First-principles data

crystal  symmetry  theory  result
CaHf(AsO4)2  C2/m  r2SCAN  DOS effective mass md* of the conduction band 1.0 m0; conduction-band effective DOS at 300 K 2.5e+19 cm^-3; splitting between the lowest and second-lowest conduction bands 1.30 eV; effective mass (holes) 3.7 m0; DOS effective mass m*_DOS (holes) 6.6 m0; NV (300 K) 4.2e+20 cm^-3
NaDySiO4  Pnma  r2SCAN  electron mass parallel to the c-axis 0.51 m0; electron effective mass along b 0.52 m0; electron effective mass me* along the a direction 0.52 m0